Calculated properties

monoclinic Ga6Ta5V5 (Pm) | r2SCAN meta-GGA | PDOS(EF) of tantalum 5d orbitals per eV per atom of Ta: 0.70 | PDOS(EF) of vanadium 3d orbitals per eV per atom of V: 1.26 | PDOS(EF) of gallium 4s orbitals per eV per atom of Ga: 0.019 | PDOS(EF) of gallium 4p orbitals per eV per atom of Ga: 0.12